{"formula": "Ag9Ge2O8(NO3)", "sg": "P1, triclinic", "xc": "r²SCAN", "computed E_g [eV]": 0.39}
{"formula": "Cu3In3O8", "sg": "P-1, triclinic", "xc": "r²SCAN+rVV10", "computed E_g [eV]": 0.50}
{"formula": "Nb2PtSe6", "sg": "P-3m1", "xc": "r²SCAN", "computed E_g [eV]": 0.00}
{"formula": "Ti3S2Se4", "sg": "P3m1, trigonal", "case": "(0001) biaxial strain, ε_∥ = +1%, ε_⊥ = 0", "xc": "HSE06+D3(BJ)", "computed E_g [eV]": 0.00}
{"formula": "BaLi2AlS4", "sg": "I222, orthorhombic", "xc": "HSE06", "computed E_g [eV]": 0.00}
{"formula": "Ca3SnBi4", "sg": "Pmn21", "xc": "r²SCAN+rVV10", "computed E_g [eV]": 0.00}
{"formula": "GdCuAl4Ge2", "sg": "R-3m, rhombohedral", "xc": "HSE06", "computed E_g [eV]": 0.00}
{"formula": "LaU2O7", "sg": "P21/m", "xc": "r²SCAN+U", "computed E_g [eV]": 0.88}
{"formula": "C7H16AgB11N4", "sg": "P-1, triclinic", "xc": "HSE06", "computed E_g [eV]": 5.98}
{"formula": "Rb3MoH7", "sg": "Fmm2, orthorhombic", "xc": "r²SCAN", "computed E_g [eV]": 2.22}
{"formula": "Al2GeSe", "sg": "I-42d", "case": "-1.6% biaxial strain in the (001) plane", "xc": "LDA", "computed E_g [eV]": 1.02}
{"formula": "Rb5ClF4", "sg": "C2/m", "xc": "HSE06", "computed E_g [eV]": 6.54}